GeSnSSe (space group R3m) by DFT-PBE => cell volume (hexagonal axes) 293.8 Å³, number of formula units Z 3